First-principles data

Q: What does DFT-HSE06 give for MgZrNi4 (F-43m, No. 216)?
A: The volume per atom is 13 Å³ per atom.